First-principles data

Within r2SCAN with spin–orbit coupling, orthorhombic silver nitrite (#44) (remark: The undoped crystal's own electrons and holes change the coefficient by 10 μV/K or more up to 10¹⁸ per cm³ at 900 K, and the second set's often at heavier doping and lower temperature too. Those values hang on the gap, and on giving electrons and holes the same relaxation time. r2SCAN usually makes a gap too narrow. HSE06 gives these bands a gap of 2.65 eV) is found to have a Seebeck coefficient S$_{a}$ of the undoped material at 900 K of -440 μV K⁻¹, a Seebeck coefficient S$_{b}$ of the undoped material at 900 K of 864 μV K⁻¹ and an undoped thermopower at 900 K with ∇T along c of 138 μV K⁻¹.
tetragonal Hg$_{3}$BeTe$_{4}$ (#121) was studied in HSE06 with spin–orbit coupling, where its Seebeck coefficient S$_{a}$ of the undoped material at room temperature equals -754 μV K⁻¹, its Seebeck coefficient S$_{a}$ of the undoped material at 600 K equals -389 μV K⁻¹, its Seebeck coefficient S$_{a}$ of the undoped material at 900 K equals -259 μV K⁻¹, its undoped thermopower at room temperature with ∇T along c equals -747 μV K⁻¹, its undoped thermopower at 600 K with ∇T along c equals -344 μV K⁻¹ and its undoped thermopower at 900 K with ∇T along c equals -217 μV K⁻¹.
Within HSE06 with spin–orbit coupling, orthorhombic Ba$_{2}$LaSnS$_{5}$ (#36) is found to have a Seebeck coefficient S$_{a}$ of the undoped material at room temperature of 4 μV K⁻¹, a Seebeck coefficient S$_{a}$ of the undoped material at 600 K of 2 μV K⁻¹, a Seebeck coefficient S$_{a}$ of the undoped material at 900 K of 3 μV K⁻¹, a Seebeck coefficient S$_{b}$ of the undoped material at room temperature of -23 μV K⁻¹, a Seebeck coefficient S$_{b}$ of the undoped material at 600 K of -62 μV K⁻¹ and a Seebeck coefficient S$_{b}$ of the undoped material at 900 K of -178 μV K⁻¹.
Within r2SCAN with spin–orbit coupling, rhombohedral Al$_{6}$C$_{3}$N$_{2}$ (#166) (remark: The undoped crystal's own electrons and holes change the coefficient by 10 μV/K or more up to 10²⁰ per cm³ at 300 K, up to 10²¹ at 600 K and up to 10²¹ at 900 K, and the second set's often at heavier doping and lower temperature too. Those values, of which some even have their sign reversed, hang on the gap, and on giving electrons and holes the same relaxation time. r2SCAN can close a real gap. HSE06 gives these bands a gap of 0.40 eV) is found to have a Seebeck coefficient S$_{a}$ of the undoped material at room temperature of -91 μV K⁻¹, a Seebeck coefficient S$_{a}$ of the undoped material at 600 K of -80 μV K⁻¹, a Seebeck coefficient S$_{a}$ of the undoped material at 900 K of -74 μV K⁻¹, an undoped thermopower at room temperature with ∇T along c of -137 μV K⁻¹, an undoped thermopower at 600 K with ∇T along c of -139 μV K⁻¹ and an undoped thermopower at 900 K with ∇T along c of -135 μV K⁻¹.
Within r2SCAN with spin–orbit coupling, GaAlO2 (R-3m) (remark: The undoped crystal's own electrons and holes change the coefficient by 10 μV/K or more up to 10¹⁹ per cm³ at 300 K, up to 10²⁰ at 600 K and up to 10²⁰ at 900 K, and the second set's often at heavier doping and lower temperature too. Those values hang on the overlap, and on giving electrons and holes the same relaxation time. r2SCAN can close a real gap. HSE06 gives these bands a gap of 0.08 eV) is found to have an intrinsic Seebeck coefficient at room temperature of 72 μV K⁻¹, an intrinsic Seebeck coefficient at 600 K of 55 μV K⁻¹ and an intrinsic Seebeck coefficient at 900 K of 33 μV K⁻¹.
Within r2SCAN with spin–orbit coupling, orthorhombic ZrSn$_{2}$Se$_{4}$ (#55) (remark: The undoped crystal's own electrons and holes change the coefficient by 10 μV/K or more up to 10¹⁸ per cm³ at 600 K and up to 10¹⁹ at 900 K, and the second set's often at heavier doping and lower temperature too. Those values hang on the gap, and on giving electrons and holes the same relaxation time. r2SCAN usually makes a gap too narrow. HSE06 gives these bands a gap of 0.99 eV) is found to have a Seebeck coefficient S$_{a}$ of the undoped material at 600 K of 623 μV K⁻¹, a Seebeck coefficient S$_{a}$ of the undoped material at 900 K of 461 μV K⁻¹, a Seebeck coefficient S$_{b}$ of the undoped material at 600 K of 631 μV K⁻¹, a Seebeck coefficient S$_{b}$ of the undoped material at 900 K of 470 μV K⁻¹, an undoped thermopower at 600 K with ∇T along c of -411 μV K⁻¹ and an undoped thermopower at 900 K with ∇T along c of -283 μV K⁻¹.
antifluorite dicalcium stannide was studied in HSE06 with spin–orbit coupling, where its intrinsic Seebeck coefficient at 600 K equals -599 μV K⁻¹ and its intrinsic Seebeck coefficient at 900 K equals -430 μV K⁻¹.
stannite Cu$_{2}$ZnSiTe$_{4}$ (#121) was studied in r2SCAN with spin–orbit coupling (remark: The undoped crystal's own electrons and holes change the coefficient by 10 μV/K or more up to 10¹⁹ per cm³ at 600 K and up to 10¹⁹ at 900 K, and the second set's often at heavier doping and lower temperature too. Those values, of which some even have their sign reversed, hang on the gap, and on giving electrons and holes the same relaxation time. r2SCAN usually makes a gap too narrow. HSE06 gives these bands a gap of 0.84 eV), where its intrinsic Seebeck coefficient at room temperature equals -186 μV K⁻¹, its intrinsic Seebeck coefficient at 600 K equals -116 μV K⁻¹ and its intrinsic Seebeck coefficient at 900 K equals -82 μV K⁻¹.